r2SCAN+U gives SrMo3O6(PO4)2 [P21/m] (evaluated at temperature T = 300 K) a median MFP of heat-carrying phonons of 15 nm, a median speed of heat-carrying phonons of 2.5 km s⁻¹ and a thermal-conductivity-weighted median phonon lifetime of 5.6 ps.
r2SCAN+U predicts that ZnV3O8 [Iba2] (evaluated at temperature T = 300 K) has a median MFP of heat-carrying phonons of 20 nm, a median speed of heat-carrying phonons of 3.1 km s⁻¹ and a thermal-conductivity-weighted median phonon lifetime of 6.3 ps.
r2SCAN predicts that Ca2LaTaN4 [Pmn21] (evaluated at temperature T = 600 K) has a median MFP of heat-carrying phonons of 31 nm, a median speed of heat-carrying phonons of 2.7 km s⁻¹ and a thermal-conductivity-weighted median phonon lifetime of 12 ps.
r2SCAN predicts that ordered Mg0.75Zn0.25O [R-3m] (evaluated at temperature T = 300 K) has a median MFP of heat-carrying phonons of 12 nm, a median speed of heat-carrying phonons of 4.2 km s⁻¹ and a thermal-conductivity-weighted median phonon lifetime of 2.9 ps.
r2SCAN predicts that YIn(BO3)2 [R-3] (evaluated at temperature T = 600 K) has a median MFP of heat-carrying phonons of 19 nm, a median speed of heat-carrying phonons of 3.4 km s⁻¹ and a thermal-conductivity-weighted median phonon lifetime of 4.4 ps.
r2SCAN predicts that YbAlO3 [Pnma] (at 300 K) has a median MFP of heat-carrying phonons of 83 nm, a median speed of heat-carrying phonons of 3.2 km s⁻¹ and a thermal-conductivity-weighted median phonon lifetime of 25 ps.
r2SCAN+rVV10 predicts that AgZn2GaTe4 [I-42m] (evaluated at temperature T = 300 K) has a median MFP of heat-carrying phonons of 140 nm, a median speed of heat-carrying phonons of 1.8 km s⁻¹ and a thermal-conductivity-weighted median phonon lifetime of 63 ps.
r2SCAN predicts that VIrGe [F-43m] (evaluated at temperature T = 300 K) has a median MFP of heat-carrying phonons of 99 nm, a median speed of heat-carrying phonons of 2.5 km s⁻¹ and a thermal-conductivity-weighted median phonon lifetime of 38 ps.
r2SCAN+U predicts that GaCrSbO6 [P42nm] (evaluated at temperature T = 300 K) has a median MFP of heat-carrying phonons of 46 nm, a median speed of heat-carrying phonons of 3.9 km s⁻¹ and a thermal-conductivity-weighted median phonon lifetime of 9.9 ps.
r2SCAN gives AgAuSe4 [P2/c] (evaluated at temperature T = 600 K) a median MFP of heat-carrying phonons of 18 nm, a median speed of heat-carrying phonons of 1.5 km s⁻¹ and a thermal-conductivity-weighted median phonon lifetime of 10 ps.
r2SCAN predicts that V2AlC MAX phase [P63/mmc] (at 300 K) has a median MFP of heat-carrying phonons of 83 nm, a median speed of heat-carrying phonons of 3.3 km s⁻¹ and a thermal-conductivity-weighted median phonon lifetime of 23 ps.
r2SCAN+rVV10 gives InAlSe3 [Cmc21] (at 600 K) a median MFP of heat-carrying phonons of 31 nm, a median speed of heat-carrying phonons of 2.0 km s⁻¹ and a thermal-conductivity-weighted median phonon lifetime of 12 ps.
r2SCAN predicts that Ag2CdSiS4 [Pmn21] (at 300 K) has a median MFP of heat-carrying phonons of 26 nm, a median speed of heat-carrying phonons of 1.6 km s⁻¹ and a thermal-conductivity-weighted median phonon lifetime of 15 ps.
r2SCAN gives Nb2C [P-3m1] (evaluated at temperature T = 300 K) a median MFP of heat-carrying phonons of 210 nm, a median speed of heat-carrying phonons of 2.7 km s⁻¹ and a thermal-conductivity-weighted median phonon lifetime of 44 ps.
r2SCAN+U gives Ba3Mn2O8 [R-3m] (at 300 K) a median MFP of heat-carrying phonons of 2.8 nm, a median speed of heat-carrying phonons of 2.0 km s⁻¹ and a thermal-conductivity-weighted median phonon lifetime of 1.4 ps.
r2SCAN gives ScIn2S4 [Imma] (evaluated at temperature T = 300 K) a median MFP of heat-carrying phonons of 19 nm, a median speed of heat-carrying phonons of 1.9 km s⁻¹ and a thermal-conductivity-weighted median phonon lifetime of 7.6 ps.